First-principles data

The (110) facet of FeC₆H₂O₄N₂·2H₂O [P1̄] (top layer 2 H, then O and FeC₆H₂O₄N₂, from the bulk band edges) was studied in r2SCAN+rVV10, where its surface ionization potential equals 3.8 eV.

The (10-10) surface of YAgScGaO5 [P31m] was studied in DFT (r2SCAN), where its surface ionization potential equals 5.0 eV.

Within hybrid DFT (HSE06), the (110) facet of chalcopyrite copper aluminum ditelluride (top layer CuAlTe₂, then CuAlTe₂, from the bulk band edges) is found to have a surface ionization potential of 5.4 eV.

Within DFT (r2SCAN), the (112̄0) facet of CoAuS₂ [R3̄m] (top layer CoAuS₂, then CoAuS₂, from the bulk band edges) is found to have a surface ionization potential of 5.7 eV.

The (101̄1) facet of Ba₂ZnTeO₆ [R3̄m] (top layer half a plane of Te, then ZnO₂, from the bulk band edges) was studied in hybrid DFT (HSE06), where its surface ionization potential equals 6.2 eV.

Within DFT (r2SCAN), the (101) facet of FeSeS [Pmn2₁] (top layer S, then Fe, from the bulk band edges) is found to have a surface ionization potential of 5.1 eV.

Within DFT (r2SCAN), the (101̄0) facet of tripotassium sodium disulfate [P3̄m1] (top layer half a plane of KNa, then 2 O, from the bulk band edges) is found to have a surface ionization potential of 5.3 eV.

A two-dimensional structure of Hf₂Pt₂S₃Se₅ [Cm] (1 layer) was studied in rVV10 (remark: doubtful), where its surface ionization potential equals 5.6 eV.

The (112̄0) facet of La₆ZnGe₂S₁₄ [P3] (top layer La, then LaS, from the bulk band edges) was studied in DFT (r2SCAN), where its surface ionization potential equals 4.5 eV.

Within hybrid DFT (HSE06), the (010) facet of YAsP₄ [P2₁/m] (top layer P, then P and P, from the bulk band edges) is found to have a surface ionization potential of 5.9 eV.

Within DFT (r2SCAN), the (403̄) facet of bismuth tetratitanate [C2/m] (top layer O, then O and O, from the bulk band edges) is found to have a surface ionization potential of 7.4 eV.

The (100) facet of Sm₂OS₂ [P2₁/c] (top layer S, then Sm, from the bulk band edges) was studied in DFT (r2SCAN) (remark: 4f levels left out), where its surface ionization potential equals 5.2 eV.

Within DFT (r2SCAN), the (001) facet of LiSr₂Al(CN₂)₄ [C2/c] (top layer half a plane of N, then C, from the bulk band edges) is found to have a surface ionization potential of 5.7 eV.

Within hybrid DFT (HSE06), the (101̄0) facet of Ba₃Hf₂TiO₉ [P3̄m1] (top layer half a plane of O, then BaTiO, from the bulk band edges) is found to have a surface ionization potential of 6.8 eV.

The (111̄) facet of Al₂Si₂O₇ [C2/c] was studied in DFT (r2SCAN), where its surface ionization potential equals 8.3 eV.

Within hybrid DFT (HSE06), the (0001) facet of magnesium hexafluorogermanate [R3̄] (top layer half a plane of Mg, then 3 F, from the bulk band edges) is found to have a surface ionization potential of 12.8 eV.